Calculated properties

compound & space group & functional & total magnetic moment [μB per formula unit] \\
\hline
Ga$_2$Mo$_2$C & P6$_3$/mmc & DFT (r2SCAN) & 0.00 \\